Computed values

Crystal & Space group & Method & Result \\
\hline
rhombohedral Ti$_{2}$CAs & R3m & rVV10 & unit-cell volume (hexagonal axes, Z = 3) 164.3 Å³ \\
Ir2CuZn & P4mm & PET-OMAD-S (machine-learned potential) & unit cell volume (Z = 1) 53.10 Å³ \\
monoclinic RhScO$_{3}$ & P2$_{1}$/c & r²SCAN & unit cell volume 418.0 Å³; number of formula units Z 8; volume per atom 10.45 Å³ \\
RbLaS2 & R-3m & PBE & unit cell volume (hexagonal axes, 12 atoms) 373.3 Å³ \\
tetragonal YSrSi$_{4}$ & I$\bar{4}$m2 & optB88-vdW & unit cell volume (12 atoms) 255.1 Å³; volume per atom 21.26 Å³ \\
Cd5Mg3S7Se & R3m & PBE & unit-cell volume (hexagonal axes) 1219 Å³; number of formula units Z 3 \\
Hg2AsI & R3m & PBEsol & cell volume (hexagonal axes, 12 atoms) 400.6 Å³ \\
rhombohedral TmKS$_{2}$ & R$\bar{3}$m & r²SCAN & unit cell volume (hexagonal axes, Z = 3) 303.4 Å³ \\
tetragonal Ru$_{5}$Nb$_{2}$SiB$_{2}$ & P4/mbm & r²SCAN & cell volume V 249.8 Å³; number of formula units Z 2; volume per atom 12.49 Å³ \\
monoclinic AlPt$_{6}$Y$_{2}$ & C2/m & PET-MAD-S 1.6 (machine-learned potential) & unit cell volume (18 atoms) 324.7 Å³ \\
argutite (GeO$_{2}$) & - & PBEsol & cell volume V 56.52 Å³; number of formula units Z 2 \\
rhombohedral Cs$_{3}$Sb$_{7}$ & R3m & HSEsol & unit cell volume (hexagonal axes) 1389 Å³; number of formula units Z 3 \\
Ba6V2W2O17 & R3m & r²SCAN & volume of the unit cell (hexagonal axes, 81 atoms) 1231 Å³ \\
monoclinic Li$_{2}$ClF$_{3}$ & C2/m & r2SCAN+rVV10 & unit cell volume 129.1 Å³; number of atoms in the cell 12 \\
hexagonal BeLiSi & P6$_{3}$/mmc & r²SCAN & cell volume V (6 atoms) 75.78 Å³ \\
GeSi2O6 & C2/c & r2SCAN+rVV10 & conventional cell volume (36 atoms) 481.0 Å³; volume per atom 13.36 Å³ \\
layered perovskite TiSr$_{2}$O$_{4}$ & - & r2SCANh & unit cell volume 189.0 Å³; number of formula units Z 2 \\
cubic Mo & Fm$\bar{3}$m & LDA & volume of the conventional unit cell 60.91 Å³; number of atoms in the cell 4 \\
InAlSnO4 & C2/m & r²SCAN & conventional cell volume (28 atoms) 393.4 Å³ \\
Cu2CrSiSe4 & Pmn21 & PBEsol & unit cell volume (Z = 2) 334.8 Å³ \\
cadmium thiogallate (Ga$_{2}$CdS$_{4}$) & - & LDA & conventional cell volume (Z = 2) 300.5 Å³ \\
tetragonal FeCaO$_{2}$ & P4/mmm & r²SCAN & conventional cell volume (4 atoms) 46.71 Å³; volume per atom 11.68 Å³ \\
hexagonal SnNaAs & P6$_{3}$mc & r²SCAN & cell volume V (6 atoms) 169.4 Å³ \\
orthorhombic Bi$_{4}$Ra$_{3}$O$_{12}$ & Cmmm & PBEsol & unit cell volume 637.6 Å³; number of atoms in the cell 38 \\